Calculated properties

* K$_2$CoMnS$_4$ (P2/m, no. 10): r²SCAN net moment per formula unit 0.00 μB
* K$_{10}$Na$_8$Ge$_{16}$O (P1, no. 1): HSE total magnetic moment 0.00 μB per formula unit